{"formula": "AgGaSeS", "sg": "Pmm2, orthorhombic", "xc": "HSE06", "cell volume [Å³]": 93.32, "number of atoms in the cell": 4}